Calculated properties

r²SCAN+rVV10 run on hexagonal K6ZnS4 (space group P6_3mc) finished: electron mass (in the ab plane) = 0.41 m_e, electron mass (along c) = 0.51 m_e
r²SCAN+U+rVV10 run on Rb2BaMnI6 (space group R-3) finished: net moment = 0.00 μB/atom
r²SCAN+rVV10 run on Bi2Ge3Te6 (space group R3m), (01-18) surface, ending in Te over Bi, Te, Bi, Te, Ge and Te finished: work function = 4.51 eV
r²SCAN + SOC run on orthorhombic VO(AsO4) (space group Pnma), holes finished: Seebeck coefficient at 900 K (doping 1e+18 per cm³) = 816 μV/K, Seebeck coefficient at 900 K (doping 1e+19 per cm³) = 617 μV/K, Seebeck coefficient at 900 K (doping 1e+20 per cm³) = 419 μV/K, Seebeck coefficient at 900 K (doping 1e+21 per cm³) = 220 μV/K
GW (G0W0@r²SCAN) run on orthorhombic Y2TiO5 finished: calculated band gap = 5.78 eV
r2SCAN run on cubic In2Si2O7 (space group Fd-3m) finished: mean phonon frequency (In) = 158 cm-1, mean phonon frequency (Si) = 487 cm-1, mean phonon frequency (O) = 523 cm-1
r2SCAN run on monoclinic Hf4Ni3Ir (space group Pm) finished: states at the Fermi level = 0.63 per eV per atom
r2SCAN run on cubic YSc3O6 (space group Ia-3) finished: elastic constant (C11) = 270 GPa, elastic constant (C12) = 128 GPa, elastic constant (C44) = 85.7 GPa
HSE06 run on Ba2NbMoN5 (space group Cmc21) finished: calculated least direct gap = 2.71 eV, calculated band gap with spin-orbit coupling = 2.43 eV
r²SCAN+rVV10 run on film of P6_3/mmc MoSe2(0001) on P-6m2 GaSe(0001) finished: work of separation = 0.260 J/m², shortest distance across = 3.63 Å, interface dipole = 0.0411 eV
the study of doping limits (r²SCAN+rVV10, against HSE06's band edges) run on tetragonal SrAgSF (space group P4/nmm) finished: n-type doping limit below the conduction-band bottom = 1.52 eV, p-type doping limit above the valence-band top = -0.37 eV, higher doping limit = 1.52 eV
r2SCAN run on CaYRh2As2 (space group P-3m1) finished: calculated band gap = 0.00 eV